Computed values

formula & space group & method & result \\
\hline
Ti$_4$Te$_5$S & C2/m & DFT-PBEsol & cell volume V 441.8 Å³; number of atoms in the cell 20; volume per atom 22.09 Å³ \\
Zr$_7$Mo & P4/mmm & DFT-r2SCAN & cell volume 177.8 Å³; number of formula units Z 1 \\
Be2ThTe2Se2 & Cccm & DFT-r2SCAN & unit-cell volume (28 atoms) 695.0 Å³; volume per atom 24.82 Å³ \\
Zr$_2$PdSi$_2$ & Immm & DFT-PBEsol & unit-cell volume 166.4 Å³; number of formula units Z 2 \\
Sr$_5$In$_3$ & I4/mcm & r2SCAN+rVV10 & unit cell volume (Z = 4) 1249 Å³ \\
CeCuSb$_2$ & P4/nmm & DFT-r2SCAN & cell volume V 194.2 Å³; number of formula units Z 2 \\
PtNiAl$_2$ & Fm$\bar{3}$m & MS-PBEl & volume of the unit cell 211.0 Å³; number of formula units Z 4 \\
strontium yttrium ruthenate & P2$_1$/c & r2SCAN+rVV10 & conventional cell volume (20 atoms) 271.2 Å³ \\
Ho3S2 & R-3m & DFT-r2SCAN & unit cell volume (hexagonal axes, Z = 3) 351.1 Å³ \\
BaTe3 & P-421m & AM05 & conventional cell volume 267.4 Å³; number of atoms in the cell 8; volume per atom 33.42 Å³ \\
La$_2$Ti$_4$O$_{11}$ & P2$_1$ & HSEsol & cell volume 378.8 Å³; number of formula units Z 2 \\
Fe$_3$Al$_2$Si$_4$ & Cmcm & r2SCANh & cell volume 432.4 Å³; number of formula units Z 4 \\